Calculated properties

[r2SCAN+rVV10] PbV2Cl6 in #146: density = 3.95 g/cm³, energy above competing phases = 97 meV/atom, cohesive energy = 3.89 eV/atom